{"compound": "A15 Nb₃Al", "system": "(210) slab", "method": "r2SCAN", "WF [eV]": 4.09}
{"compound": "Li2BaMg(PO4)2", "space_group": "P-3", "method": "r2SCAN", "Fröhlich α (electrons)": 2.55, "polaron binding energy E_pol (electron) [meV]": 169, "electron-polaron mass m_pol [m_e]": 0.82, "mean polar LO phonon energy [meV]": 64}
{"compound": "Mn₃Ga", "space_group": "I4/mmm, no. 139", "system": "(001) slab", "method": "r2SCAN", "surface energy per unit area [J m-2]": 1.65}
{"compound": "CaCu₃Co₄O₁₂", "space_group": "Im-3, no. 204", "method": "r2SCAN+U", "L* (CIELAB colour)": 66, "CIELAB a* (+ red, − green)": -4, "CIE b*": 3, "C*": 5}
{"compound": "Na₃Bi₂InS₆", "space_group": "C2/m, no. 12", "method": "r2SCAN shifted to the HSE06 gap", "static refractive index n(0)": 2.71, "high-frequency relative permittivity": 7.35, "index of refraction at 589 nm": 2.98, "long-wavelength refractive-index anisotropy": 0.215, "optical anisotropy Δn (589 nm)": 0.303, "direct absorption onset at α = 1 μm⁻¹ [eV]": 2.92}
{"compound": "CeMgRu", "space_group": "C2/m, no. 12", "method": "r2SCAN", "net magnetization [μB per atom]": 0.00}
{"compound": "CsNa₂H₃", "space_group": "Immm, no. 71", "method": "r2SCAN", "directionally averaged hole effective mass (harmonic mean) [m_e]": 1.104}
{"compound": "cubic TiN(100) on top of cubic LaP(100)", "method": "r2SCAN+rVV10", "shortest nearest-neighbour distance across the interface [Å]": 2.83, "potential step due to the interface dipole [eV]": -0.633}
{"compound": "Hg2Zn2Se3Te", "space_group": "Cm", "method": "PET-MAD-S 1.6 (machine-learned potential)", "lowest zone-center optical phonon frequency (negative if imaginary) [cm⁻¹]": 20.68}
{"compound": "HfMoS₃Te", "space_group": "P3m1, no. 156", "system": "at 1 GPa", "method": "HSE06+D3(BJ)", "mean atomic volume [Å³ per atom]": 19.3}
{"compound": "CsLi₂Br₃", "space_group": "P-4m2, no. 115", "method": "LDA", "mean atomic volume [Å³ per atom]": 27.4}
{"compound": "Tl₂BaSe₂", "space_group": "R-3m, no. 166", "method": "HSE06+D3", "net magnetization [μB per atom]": 0.00}